Computed values

DFT (r2SCAN) run on Y₂Ir₄InSi₃ (yttrium iridium indium silicide) [P4̄m2] finished: energy above hull = 91 meV/atom, cohesive energy = 6.27 eV/atom, states at Fermi level = 0.57 per eV per atom, unenhanced Sommerfeld coefficient = 13.4 mJ/(mol K²), density = 10.85 g/cm³, formation energy with spin-orbit coupling = -0.947 eV/atom